Calculated properties

When CaYAu2Ga4 (Amm2) is calculated with DFT (LDA) (remark: doubtful: it includes the strain energy of another functional's geometry), the formation energy from the elements is -0.71 eV atom⁻¹.

When B11 TiAu (P4/nmm) is calculated with DFT-r2SCAN, the a-axis lattice constant is 3.326 Å and the length of lattice vector c is 6.085 Å. Measurements on it find a = 3.33 Å (TiCu type (B11), room-temperature phase).